[DFT-PBEsol] orthorhombic Al2CrFeMg2O8 (No. 44) (remark: not the ground state): unit cell volume = 276.3 Å³, number of formula units Z = 2, volume per atom = 9.867 Å³
[DFT-r2SCAN] monoclinic BiIr2SbSe2 (No. 4): unit cell volume (12 atoms) = 248.6 Å³
[r2SCANh] tetragonal Cu2InGaS4 (copper indium gallium sulfide) (No. 82): unit cell volume = 317.6 Å³, number of formula units Z = 2
[MS2] 2H-Si: unit cell volume = 80.36 Å³, number of atoms in the cell = 4
[r2SCAN+U] Ti2GeO3 (P4/mmm): unit cell volume = 77.58 Å³, number of atoms in the cell = 6, volume per atom = 12.93 Å³
[optB86b-vdW] cubic intermetallic YAuAgIn (No. 216): unit cell volume = 332.5 Å³, number of formula units Z = 4
[r2SCAN+rVV10+SOC] monoclinic C10F8N2 (No. 14): unit cell volume = 508.5 Å³, number of formula units Z = 2, volume per atom = 12.71 Å³
[revPBE+D3(BJ)] trigonal AlB2GaN4 (No. 156): unit cell volume = 79.32 Å³, number of formula units Z = 1